Computed values

1. Al8CuSc2 (space group P4/mmm): r²SCAN ε′(633 nm) 7.3, Im(ε) at 633 nm 25